Calculated properties

PET-OMAD-S (machine-learned potential) run on SnGe4Pb [P3m1] finished: unit cell volume (Z = 1) = 165.8 Å³
r²SCAN run on rock-salt lithium chloride [Fm-3m] finished: unit cell volume = 133.6 Å³, number of atoms in the cell = 8, volume per atom = 16.70 Å³
r²SCAN run on Ru4BaCsAs4 [P4/mmm] finished: volume of the conventional unit cell = 230.4 Å³, number of atoms in the cell = 10
PBEsol run on BiAgBa [P6_3/mmc] finished: conventional cell volume = 192.3 Å³, number of atoms in the cell = 6
r2SCAN+rVV10 run on BiBa2O3I [R-3] finished: volume of the unit cell (hexagonal axes, Z = 6) = 1352 Å³, volume per atom = 32.18 Å³
PET-OMat-S (machine-learned potential) run on S [P3121] finished: conventional cell volume (3 atoms) = 102.8 Å³, volume per atom = 34.27 Å³
PBE+D3(BJ) run on MgSnO2 [P4mm] finished: unit cell volume (4 atoms) = 68.37 Å³
SevenNet-l3i5 (machine-learned potential) run on Pb2SrK2Se4 [C2/m] finished: unit-cell volume (Z = 2) = 632.6 Å³
PBEsol run on In5Pd8Ni [Amm2] finished: unit-cell volume (28 atoms) = 450.0 Å³
r²SCAN run on In5PtCo4 [P4/mmm] finished: volume of the conventional unit cell = 157.9 Å³, number of formula units Z = 1
rev-vdW-DF2 run on ZnTa2Br2Cl4 [C2/m] finished: unit cell volume = 390.5 Å³, number of atoms in the cell = 18
r²SCAN run on Li3PaO4 [I4/mmm] finished: cell volume V (Z = 2) = 170.6 Å³, volume per atom = 10.66 Å³
PET-OMat-S (machine-learned potential) run on Pt3N [P6_322] finished: cell volume = 111.8 Å³, number of atoms in the cell = 8
r2SCAN+SOC run on PdIn2 [I4/mcm] finished: volume of the conventional unit cell (Z = 4) = 246.0 Å³
PBEsol run on GaZnCr4 [P4/nmm] (remark: not the ground state; doubtful) finished: cell volume V (12 atoms) = 145.9 Å³
PBEsol run on Be2Pb3S5 [C2/m] finished: volume of the unit cell = 427.9 Å³, number of formula units Z = 2
r2SCAN+rVV10 run on ordered In0.5Ga0.5Br [P2_1/m] finished: unit cell volume (8 atoms) = 230.6 Å³
r²SCAN run on LaPtPd4 [Cmmm] finished: unit-cell volume = 221.4 Å³, number of formula units Z = 2
r2SCAN+D3(BJ)-ATM run on HfIn2O5 [Cmcm] finished: unit cell volume = 454.8 Å³, number of atoms in the cell = 32, volume per atom = 14.21 Å³
r²SCAN run on AlBS3 [Cc] finished: unit cell volume = 392.6 Å³, number of formula units Z = 4
r²SCAN run on Y2O3 (yttrium(III) oxide) [R-3c] finished: unit cell volume (hexagonal axes, Z = 6) = 436.8 Å³
rev-vdW-DF2 run on W2ReS6 [Cm] finished: volume of the unit cell (Z = 2) = 318.8 Å³
GFN1-xTB (tight binding) run on VMo2WS8 [Pmm2] finished: volume of the unit cell = 201.5 Å³, number of formula units Z = 1
r2SCAN+rVV10 run on CsCdCl3 [P63/mmc] finished: unit cell volume = 293.1 Å³, number of formula units Z = 2